Simulation summary

compound; symmetry; case; functional; dopant donor level below the CBM (HSE06) [eV]; min(E_T − E_V, E_C − E_T) for the deepest defect level in HSE06 [eV]
Ca26MgO27; Fm-3m; La on Ca's site; the study of a defect in HSE06 (on r2SCAN+rVV10's structures); 0.12; 0.12